When the scandium iridium boride ScIr3B (space group Pm-3m) is calculated with r2SCAN, the volume of the unit cell (Z = 1) is 69.80 Å³ and the volume per atom is 13.96 Å³.
We ran r²SCAN+rVV10 on the samarium erbium oxide SmErO3 (space group Pnma) and found that its volume of the unit cell is 281.8 Å³ and its number of atoms in the cell is 20.
We ran rVV10 on C5H5BO4 (space group P21/c) and found that its volume of the unit cell (Z = 4) is 572.7 Å³.
We ran r2SCAN on the V-Cr-Al compound V6CrAl2 (space group P-3m1) and found that its volume of the unit cell is 122.4 Å³ and its number of formula units Z is 1.
We ran r2SCAN on the tin mercury selenide Sn4HgSe5 (space group C2/m) and found that its volume of the unit cell (Z = 2) is 532.8 Å³ and its volume per atom is 26.64 Å³.
We ran HSE06 on SbRuF6 (space group R-3) (remark: doubtful: it relaxed to a cell whose proportions differ from the given one's by over 8%) and found that its volume of the unit cell (hexagonal axes, 24 atoms) is 399.8 Å³.
When the Co-Pd-Cu compound Co12PdCu2 (space group C2/m) is calculated with r2SCAN, the volume of the unit cell is 672.6 Å³, the number of atoms in the cell is 60 and the volume per atom is 11.21 Å³.
We ran PET-MAD-S 1.6 (machine-learned potential) on the yttrium scandium gallium nitride Y3Sc4GaN8 (space group Pmmm) and found that its volume of the unit cell is 199.4 Å³ and its number of formula units Z is 1.
We ran r2SCAN on the magnesium rhenium nitride MgReN3 (space group Aem2) and found that its volume of the unit cell is 351.0 Å³ and its number of atoms in the cell is 20.
We ran AM05 on the Ca-Pt-Ni-Ga compound CaPtNiGa2 (space group I-4m2) and found that its volume of the unit cell is 171.7 Å³ and its number of atoms in the cell is 10.
We ran PBE on yttrium dicarbide (space group P42/mnm) and found that its volume of the unit cell is 92.22 Å³, its number of formula units Z is 2 and its volume per atom is 15.37 Å³.
We ran r²SCAN+rVV10 on Ba2AuSbO3 (space group I4mm) and found that its volume of the unit cell (14 atoms) is 315.3 Å³.